Task: estimate the r²SCAN result for PdCa₃Ba (Cm, no. 8).
Answer: Fermi-level density of states 0.69 per eV per atom

Task: estimate the r2SCAN+rVV10 result for NiSrBa (C2/m, no. 12).
Answer: Fermi-level density of states 0.64 per eV per atom

Task: estimate the r²SCAN result for MnScC (C2/m, no. 12).
Answer: Fermi-level density of states 0.44 per eV per atom

Q: What does r²SCAN give for MnFe2Zn6 (C2/m)?
A: The Fermi-level density of states is 0.32 per eV per atom.

Task: estimate the r²SCAN result for GaPd₄Sr₂Si₃ (P4̄m2, no. 115).
Answer: Fermi-level density of states 0.49 per eV per atom

Task: estimate the r²SCAN result for Sc₇Y₃ (C2/m, no. 12).
Answer: Fermi-level density of states 1.18 per eV per atom

Task: estimate the r²SCAN result for Zn₂LaCa (Fm3̄m, no. 225).
Answer: Fermi-level density of states 0.75 per eV per atom

Task: estimate the r²SCAN result for Sn₂AgLa₅ (I4/mmm, no. 139).
Answer: Fermi-level density of states 1.02 per eV per atom